Simulation summary

* palladium disulfide (PdS2) (C2/m), electron transport: HSE06 with spin–orbit coupling Seebeck coefficient at 300 K (doping 1e+18 per cm³) -545 μV/K, Seebeck coefficient at 300 K (doping 1e+19 per cm³) -348 μV/K, Seebeck coefficient at 300 K (doping 1e+20 per cm³) -164 μV/K, Seebeck coefficient at 300 K (doping 1e+21 per cm³) -53 μV/K
* Sc2Ir5SiB2 (P4/mbm), electrons: HSE06 with spin–orbit coupling Seebeck coefficient at 300 K (doping 1e+18 per cm³) -15 μV/K, Seebeck coefficient at 300 K (doping 1e+19 per cm³) -15 μV/K, Seebeck coefficient at 300 K (doping 1e+20 per cm³) -15 μV/K, Seebeck coefficient at 300 K (doping 1e+21 per cm³) -12 μV/K
* Cu2GeO3 (Cc), electron transport: HSE06 with spin–orbit coupling Seebeck coefficient at 300 K (doping 1e+18 per cm³) -419 μV/K, Seebeck coefficient at 300 K (doping 1e+19 per cm³) -227 μV/K, Seebeck coefficient at 300 K (doping 1e+20 per cm³) -76 μV/K
* Ba3Se7Th (Imm2), electron transport: r²SCAN with spin–orbit coupling (remark: The undoped crystal's own electrons and holes change the coefficient by 10 μV/K or more up to 10¹⁸ per cm³ at 900 K, and the second set's often at heavier doping and lower temperature too. Those values hang on the gap, and on giving electrons and holes the same relaxation time. r2SCAN usually makes a gap too narrow. HSE06 gives these bands a gap of 1.72 eV) Seebeck coefficient at 300 K (doping 1e+18 per cm³) -532 μV/K, Seebeck coefficient at 300 K (doping 1e+19 per cm³) -334 μV/K, Seebeck coefficient at 300 K (doping 1e+20 per cm³) -142 μV/K, Seebeck coefficient at 300 K (doping 1e+21 per cm³) -18 μV/K
* Ag2CaO4 (I41/a), electron transport: HSE06 with spin–orbit coupling Seebeck coefficient at 300 K (doping 1e+18 per cm³) -568 μV/K, Seebeck coefficient at 300 K (doping 1e+19 per cm³) -370 μV/K, Seebeck coefficient at 300 K (doping 1e+20 per cm³) -181 μV/K, Seebeck coefficient at 300 K (doping 1e+21 per cm³) -52 μV/K
* Al2MgSi2 (P-3m1), electron transport: r²SCAN with spin–orbit coupling (remark: The undoped crystal's own electrons and holes change the coefficient by 10 μV/K or more up to 10²⁰ per cm³ at 300 K, up to 10²¹ at 600 K and up to 10²¹ at 900 K, and the second set's often at heavier doping and lower temperature too. Those values hang on the overlap, and on giving electrons and holes the same relaxation time. r2SCAN can close a real gap. HSE06 gives these bands no gap) Seebeck coefficient at 300 K (doping 1e+18 per cm³) -16 μV/K, Seebeck coefficient at 300 K (doping 1e+19 per cm³) -16 μV/K, Seebeck coefficient at 300 K (doping 1e+20 per cm³) -18 μV/K, Seebeck coefficient at 300 K (doping 1e+21 per cm³) -27 μV/K
* Al2Mg2S5 (P-3m1), p-type conduction: HSE06 with spin–orbit coupling Seebeck coefficient at 300 K (doping 1e+18 per cm³) 605 μV/K, Seebeck coefficient at 300 K (doping 1e+19 per cm³) 409 μV/K, Seebeck coefficient at 300 K (doping 1e+20 per cm³) 231 μV/K, Seebeck coefficient at 300 K (doping 1e+21 per cm³) 57 μV/K
* Br2Ca3O4Si (P-1), electron transport: HSE06 with spin–orbit coupling Seebeck coefficient at 300 K (doping 1e+18 per cm³) -371 μV/K, Seebeck coefficient at 300 K (doping 1e+19 per cm³) -183 μV/K, Seebeck coefficient at 300 K (doping 1e+20 per cm³) -55 μV/K
* barium thiocyanate (Ba(SCN)2) (C2/c), p-type conduction: HSE06 with spin–orbit coupling (remark: The holes are so heavy that they may hop rather than move in bands, which the calculation assumes) Seebeck coefficient at 300 K (doping 1e+18 per cm³) 733 μV/K, Seebeck coefficient at 300 K (doping 1e+19 per cm³) 535 μV/K, Seebeck coefficient at 300 K (doping 1e+20 per cm³) 338 μV/K, Seebeck coefficient at 300 K (doping 1e+21 per cm³) 152 μV/K
* zinc-blende mercuric selenide, electron transport: HSE06 with spin–orbit coupling Seebeck coefficient at 300 K (doping 1e+18 per cm³) -77 μV/K, Seebeck coefficient at 300 K (doping 1e+19 per cm³) -43 μV/K
* LaRhC2 (P41), holes: HSE06 with spin–orbit coupling Seebeck coefficient at 300 K (doping 1e+18 per cm³) 202 μV/K, Seebeck coefficient at 300 K (doping 1e+19 per cm³) 363 μV/K, Seebeck coefficient at 300 K (doping 1e+20 per cm³) 188 μV/K, Seebeck coefficient at 300 K (doping 1e+21 per cm³) 35 μV/K
* ordered Hg0.25Zn0.75S (Pmn21), electron transport: HSE06 with spin–orbit coupling Seebeck coefficient at 300 K (doping 1e+18 per cm³) -282 μV/K, Seebeck coefficient at 300 K (doping 1e+19 per cm³) -113 μV/K, Seebeck coefficient at 300 K (doping 1e+20 per cm³) -29 μV/K
* In7Pt3 (Im-3m), electron transport: r²SCAN with spin–orbit coupling (remark: The undoped crystal's own electrons and holes change the coefficient by 10 μV/K or more up to 10²¹ per cm³ at 300 K, up to 10²¹ at 600 K and up to 10²¹ at 900 K, and the second set's often at heavier doping and lower temperature too. Those values, of which some even have their sign reversed, hang on the overlap, and on giving electrons and holes the same relaxation time. HSE06 gives these bands no gap) Seebeck coefficient at 300 K (doping 1e+18 per cm³) 0 μV/K, Seebeck coefficient at 300 K (doping 1e+19 per cm³) 0 μV/K, Seebeck coefficient at 300 K (doping 1e+20 per cm³) -1 μV/K, Seebeck coefficient at 300 K (doping 1e+21 per cm³) 1 μV/K
* SrS2O7 (P-1), electrons: HSE06 with spin–orbit coupling Seebeck coefficient at 300 K (doping 1e+18 per cm³) -432 μV/K, Seebeck coefficient at 300 K (doping 1e+19 per cm³) -239 μV/K, Seebeck coefficient at 300 K (doping 1e+20 per cm³) -83 μV/K
* lanthanum dioxycarbonate (La2O2(CO3)) (Ama2), electron transport: HSE06 with spin–orbit coupling Seebeck coefficient at 300 K (doping 1e+18 per cm³) -580 μV/K, Seebeck coefficient at 300 K (doping 1e+19 per cm³) -382 μV/K, Seebeck coefficient at 300 K (doping 1e+20 per cm³) -195 μV/K, Seebeck coefficient at 300 K (doping 1e+21 per cm³) -57 μV/K
* SrCaZnSbAs (Cmc21), electrons: HSE06 with spin–orbit coupling Seebeck coefficient at 300 K (doping 1e+18 per cm³) -388 μV/K, Seebeck coefficient at 300 K (doping 1e+19 per cm³) -199 μV/K, Seebeck coefficient at 300 K (doping 1e+20 per cm³) -61 μV/K
* Ca6S8Zr (Fm-3m), p-type conduction: r²SCAN with spin–orbit coupling Seebeck coefficient at 300 K (doping 1e+18 per cm³) 574 μV/K, Seebeck coefficient at 300 K (doping 1e+19 per cm³) 378 μV/K, Seebeck coefficient at 300 K (doping 1e+20 per cm³) 195 μV/K, Seebeck coefficient at 300 K (doping 1e+21 per cm³) 79 μV/K
* HfMo2O8 (P-3m1), holes: r²SCAN with spin–orbit coupling Seebeck coefficient at 300 K (doping 1e+18 per cm³) 778 μV/K, Seebeck coefficient at 300 K (doping 1e+19 per cm³) 580 μV/K, Seebeck coefficient at 300 K (doping 1e+20 per cm³) 382 μV/K, Seebeck coefficient at 300 K (doping 1e+21 per cm³) 190 μV/K
* AsPdY (Pnma), p-type conduction: r²SCAN with spin–orbit coupling (remark: The undoped crystal's own electrons and holes change the coefficient by 10 μV/K or more up to 10¹⁹ per cm³ at 300 K, up to 10²⁰ at 600 K and up to 10²⁰ at 900 K, and the second set's often at heavier doping and lower temperature too. Those values, of which some even have their sign reversed, hang on the gap, and on giving electrons and holes the same relaxation time. r2SCAN can close a real gap. HSE06 gives these bands a gap of 0.02 eV) Seebeck coefficient at 300 K (doping 1e+18 per cm³) 16 μV/K, Seebeck coefficient at 300 K (doping 1e+19 per cm³) 76 μV/K, Seebeck coefficient at 300 K (doping 1e+20 per cm³) 55 μV/K
* BaBi2OSr3 (I4mm), p-type conduction: HSE06 with spin–orbit coupling Seebeck coefficient at 300 K (doping 1e+18 per cm³) 376 μV/K, Seebeck coefficient at 300 K (doping 1e+19 per cm³) 189 μV/K, Seebeck coefficient at 300 K (doping 1e+20 per cm³) 43 μV/K
* hexagonal lithium cadmium borate, p-type conduction: r²SCAN with spin–orbit coupling Seebeck coefficient at 300 K (doping 1e+18 per cm³) 588 μV/K, Seebeck coefficient at 300 K (doping 1e+19 per cm³) 391 μV/K, Seebeck coefficient at 300 K (doping 1e+20 per cm³) 202 μV/K, Seebeck coefficient at 300 K (doping 1e+21 per cm³) 58 μV/K
* BaAuSb (P63/mmc), holes: r²SCAN with spin–orbit coupling (remark: The undoped crystal's own electrons and holes change the coefficient by 10 μV/K or more up to 10²⁰ per cm³ at 300 K, up to 10²⁰ at 600 K and up to 10²⁰ at 900 K, and the second set's often at heavier doping and lower temperature too. Those values, of which some even have their sign reversed, hang on the overlap, and on giving electrons and holes the same relaxation time. r2SCAN can close a real gap) Seebeck coefficient at 300 K (doping 1e+18 per cm³) 17 μV/K, Seebeck coefficient at 300 K (doping 1e+19 per cm³) 21 μV/K, Seebeck coefficient at 300 K (doping 1e+21 per cm³) 18 μV/K
* potassium chloroplatinite (K2PtCl4) (P4/mmm), p-type conduction: r²SCAN with spin–orbit coupling Seebeck coefficient at 300 K (doping 1e+18 per cm³) 738 μV/K, Seebeck coefficient at 300 K (doping 1e+19 per cm³) 539 μV/K, Seebeck coefficient at 300 K (doping 1e+20 per cm³) 340 μV/K, Seebeck coefficient at 300 K (doping 1e+21 per cm³) 139 μV/K